Simulation summary

HfNbNi₆ (No. 187) by r²SCAN => volume-normalised absorption cross-section of a small spherical particle in water over 400–700 nm 9.4 μm²/μm³, volume-normalised absorption cross-section of a small spherical particle in water over 700–1350 nm 2.4 μm²/μm³
PbPdIrO₆ (No. 163) by r²SCAN shifted to the HSE06 gap => refractive index extrapolated to infinite wavelength 4.11, ε_inf 16.9, index of refraction at 589 nm 2.88, static electronic birefringence 0.810, birefringence Δn at 589 nm 1.843, optical absorption edge at 1 μm⁻¹ (direct transitions only) 0.71 eV
ZrAgZn₂ (No. 225) by r²SCAN => average volume per atom 16.6 Å3/atom
Rb3Ta2AsS11 (Cc) by r²SCAN+rVV10 => elastic constant C44 10.2 GPa, elastic constant C55 13.7 GPa, elastic constant C66 14.0 GPa, elastic constant C15 -6.3 GPa, elastic constant C25 -1.9 GPa, elastic constant C35 -2.1 GPa
Al₃AsSe₃ (No. 8) by AFQMC on cohesion (with the RPA's size correction) => atomisation energy per atom calculated with AFQMC 4.00 eV/atom, correlation share of E_coh 37.9 %
film of As₂Te₃ (001) on Zr₃GeO₈ (101) by r²SCAN+rVV10 => work of separation (WoS) 0.51 J/m2, shortest nearest-neighbor distance across the interface 1.96 Å, interface dipole potential step ΔV 0.59 eV
Cd2ZnSeTe2 (I-4m2) by rev-vdW-DF2 => lowest optical phonon frequency at Γ (imaginary shown as negative) -64.97 1/cm
RhPd₄Zn₅ (No. 123), ε_[001] = +2%, uniaxial by GGA-PBEsol => average volume per atom 13.7 Å3/atom